First-principles data

1. AgInSn (F$\bar{4}$3m, no. 216): PET-MAD-S 1.6 (machine-learned potential) conventional cell volume (12 atoms) 295.9 Å³
2. Fe$_{7}$Pt (Pmmm, no. 47): r2SCAN unit cell volume 98.90 Å³, number of atoms in the cell 8
3. orthorhombic CeCoInCl6 (cerium cobalt indium chloride) (Pnn2): r2SCAN+U cell volume V (Z = 2) 513.4 Å³
4. germanium(IV) selenide (C222, no. 21): rev-vdW-DF2 unit cell volume 157.4 Å³, number of formula units Z 2
5. CrKTe$_{2}$ (Fd$\bar{3}$m, no. 227): r2SCAN conventional cell volume (Z = 16) 1869 Å³
6. CSi$_{7}$ (P$\bar{4}$m2, no. 115): LAK unit cell volume 141.1 Å³, number of formula units Z 1, volume per atom 17.63 Å³
7. Mo$_{3}$Te$_{3}$Tl (P6$_{3}$/m, no. 176): r2SCAN+rVV10 conventional cell volume 361.3 Å³, number of atoms in the cell 14
8. sodium bromate (P2$_{1}$3, no. 198): BEEF-vdW volume of the unit cell (Z = 4) 323.2 Å³, volume per atom 16.16 Å³
9. AsHSi (R3, no. 146): r2SCAN unit cell volume (hexagonal axes, Z = 12) 670.0 Å³
10. Be$_{7}$Rh$_{4}$ (P$\bar{6}$m2, no. 187): r2SCAN cell volume 112.3 Å³, number of formula units Z 1
11. HgMgSe$_{4}$Zn$_{2}$ (Pmm2, no. 25): MACE-MPA-0 (machine-learned potential) unit cell volume 210.0 Å³, number of atoms in the cell 8
12. BaCa3Pd (I4mm): r2SCAN+rVV10 cell volume V 391.3 Å³, number of atoms in the cell 10
13. indium(II) selenide (I4/mmm, no. 139): r2SCAN+D3(BJ) volume of the unit cell (Z = 4) 196.6 Å³
14. AsBaCaI (Pmm2, no. 25): r2SCAN volume of the unit cell 192.1 Å³, number of atoms in the cell 4
15. YGa2 (P6/mmm): r2SCAN unit cell volume (Z = 1) 62.49 Å³
16. LaHfRh (I4/mmm): r2SCAN volume of the conventional unit cell (Z = 4) 289.2 Å³, volume per atom 24.10 Å³